r2SCAN+rVV10 run on rhombohedral ZnSnBiSb (R3m) finished: interband ε2 at 0.5 eV = 20, interband ε2 at 0.75 eV = 14, interband ε2 at 1 eV = 13, interband ε2 at 1.25 eV = 13, interband ε2 at 1.5 eV = 11, interband ε2 at 2 eV = 10
r²SCAN run on tetragonal Zr₅Si₂Bi (I4/mcm) finished: interband ε2 at 3 eV = 12, interband ε2 at 5 eV = 11
r²SCAN run on tetragonal CaMg₂Ge₂ (P4/nmm) finished: interband ε2 at 3 eV = 22, interband ε2 at 5 eV = 6.3
r²SCAN run on orthorhombic HfTe (Pnma) finished: interband ε2 at 3 eV = 12, interband ε2 at 5 eV = 12